First-principles data

melt-quenched amorphous C95H5 (3.457 g/cm3); r2SCAN+rVV10 (remark: a learned potential made the glass); Young's modulus: 994.394 GPa; mean coordination: 3.907; mean bond length: 1.513 Å; formation energy: 0.565 eV/atom; pressure: 32.347 GPa